Computed values

Formula	Space group	Theory	Result
Sr<sub>3</sub>Ga<sub>3</sub>Al<sub>8</sub>	Immm	r2SCAN	abs. cross section per particle volume (small sphere in water, 400–700 nm) 11 μm²/μm³; abs. cross section per particle volume (small sphere in water, 700–1350 nm) 4.8 μm²/μm³
Sc<sub>2</sub>ZrPd<sub>3</sub>	Cmmm	r2SCAN	density of states at the Fermi level 0.81 per eV per atom